First-principles data

NiFeHfTi2Mo17S39 (P1) by r2SCAN -> incompressibility 50 GPa